Calculated properties

DFT-LDA predicts that Ca2PtGaO6 [No. 148] has a cell volume (hexagonal axes, 30 atoms) of 328.5 Å³.
GGA-PBEsol predicts that matlockite (PbFCl) has a cell volume of 118.7 Å³ and a number of formula units Z of 2.
GGA-PBEsol gives ZrAlSe [No. 129] a cell volume of 115.5 Å³ and a number of formula units Z of 2.
PET-OMAD-S (machine-learned potential) gives CdHgTe2 [P3m1] a cell volume of 137.7 Å³ and a number of atoms in the cell of 4.
TPSS predicts that MgHg2S3 [No. 36] has a cell volume (24 atoms) of 614.5 Å³ and a volume per atom of 25.60 Å³.
HSE06+D3 predicts that BeHCl [No. 36] has a cell volume of 167.0 Å³ and a number of formula units Z of 4.
OFR2 predicts that HfRhPt [No. 194] has a cell volume of 95.94 Å³, a number of formula units Z of 2 and a volume per atom of 15.99 Å³.
r2SCAN+rVV10 predicts that MoVTe4 [No. 187] has a cell volume of 155.3 Å³ and a number of formula units Z of 1.
SevenNet-l3i5 (machine-learned potential) gives MnPtPd2 [No. 123] a cell volume (4 atoms) of 60.76 Å³.
r²SCAN gives Mg2PdCu3 [No. 166] a cell volume (hexagonal axes, Z = 3) of 264.6 Å³.
r²SCAN predicts that MgHf3N4 [No. 194] has a cell volume (16 atoms) of 182.4 Å³.
rigid-ion Morse (force field) gives GeO2 [No. 194] a cell volume of 249.6 Å³, a number of atoms in the cell of 12 and a volume per atom of 20.80 Å³.
GGA-PBE predicts that Y2MgSn2 [No. 127] has a cell volume of 266.1 Å³ and a number of formula units Z of 2.
PET-OMAD-S+D3(BJ) (machine-learned potential) gives Ga6Te2Se3S [No. 8] a cell volume of 585.3 Å³, a number of atoms in the cell of 24 and a volume per atom of 24.39 Å³.
r²SCAN gives CaPd2Si [No. 62] a cell volume (Z = 4) of 282.4 Å³ and a volume per atom of 17.65 Å³.
MACE-MPA-0+D3(BJ) (machine-learned potential) predicts that La2ZnSnO6 [Fm-3m] has a cell volume of 518.1 Å³ and a number of formula units Z of 4.